Computed values

[r²SCAN+rVV10] Th4Ge3S (I4/mmm): magnetic moment = 0.00 μ_B/atom
[r²SCAN+rVV10] GeIrSe₄ (No. 12): Fermi-level DOS including spin-orbit effects = 0.74 per eV per atom
[r²SCAN] Cs₃CmSb₂O₆ (No. 164): 5s-projected electron count per Sb site in the occupied bands = 1.3, occupied Sb 5s band center relative to the valence band maximum = -6.88 eV, 5p-projected electron count per Sb site in the occupied bands = 1.8, occupied Sb 5p band center relative to the valence band maximum = -3.42 eV, 2p-projected electron count per O site in the occupied bands = 5.0, occupied O 2p band center relative to the valence band maximum = -2.47 eV
[r²SCAN+U] Cr₂ZrSbO₈ (No. 65): ε2^inter(0.5 eV) = 3.8, ε2^inter(0.75 eV) = 4.5, ε2^inter(1 eV) = 1.4, ε2^inter(1.25 eV) = 1.1, ε2^inter(1.5 eV) = 0.89, ε2^inter(2 eV) = 0.36
[r²SCAN shifted to the HSE06 gap] SrCaCu(PO₄)₂ (No. 2): long-wavelength refractive index = 1.68, clamped-ion dielectric permittivity ε(∞) = 2.81, index of refraction n for 589 nm light = 1.70, birefringence in the long-wavelength limit = 0.067, optical anisotropy Δn (589 nm) = 0.077, Abbe's number = 49
[r²SCAN] Mg₄Co₅Ru₃ (No. 187): B0 = 137 GPa
[r²SCAN shifted to the HSE06 gap] Re₂O₃(PO₄)₂ (No. 62): long-wavelength refractive index = 2.37, clamped-ion dielectric permittivity ε(∞) = 5.61, index of refraction n for 589 nm light = 3.54, birefringence in the long-wavelength limit = 0.704, optical anisotropy Δn (589 nm) = 2.269, direct-transition absorption onset at α = 1 × 10⁴ cm⁻¹ = 2.04 eV
[HSE06] Cs₂NiBrCl₅ (No. 107), -1.2% biaxial strain in the (001) plane (remark: doubtful): mh* (harmonic average over directions) = 1.816 m_0